Computed values

According to r2SCAN+U, CoF4K in Cmc21 has a magnetic moment per atom of 0.0 μB/atom.
At the DFT (r2SCAN) level, BaCoRuAs2 in I-4m2 shows a magnetic moment per atom of 0.0 μB/atom.